CNb2P MAX phase by r²SCAN → CV at 50 K 8.4 J/(mol K), CV at 100 K 33.6 J/(mol K), CV at 200 K 65.6 J/(mol K), CV at 298 K 80.4 J/(mol K), CV at 600 K 94.0 J/(mol K), CV at 1000 K 97.6 J/(mol K)